crystal; symmetry; case; theory; remark; lower limit of the stable charge-state range [e]
monoclinic ZrO2; P21/c; C on O's site next to Ta on Zr's site; HSE06; shallow levels aren't counted; -1
monoclinic HfO2; P21/c; Ca on Hf's site next to Sn on Hf's site; HSE06; "some electrons of Ca_Hf–Sn_Hf(-4) may be the host's own; shallow levels aren't counted"; -4
InGaZnO4 (IGZO); P2/m, No. 10; Hf–vacancy defect pair (HfIn–VGa), ordered alloy; HSE06; "Hf_In–v_Ga can rearrange into a lower defect; shallow levels aren't counted"; -2
alpha-quartz GeO2; P3121; vacancy of O next to interstitial H; HSE06; shallow levels aren't counted; -1
rutile TiO2; P42/mnm; Mg on Ti's site next to Nb on Ti's site; HSE06; "sensitive to the host's soft mode; shallow levels aren't counted"; -1
alpha-aluminium oxide; -; C–Ga defect pair (CAl–GaAl); HSE06; "C_Al–Ga_Al(-5) can rearrange into a lower defect; C_Al–Ga_Al(-5) has rearranged away from the named sites; the host may rearrange around C_Al–Ga_Al(-5); some electrons of C_Al–Ga_Al(-5) may be the host's own; C_Al–Ga_Al(-5) may not be converged; shallow levels aren't counted"; -5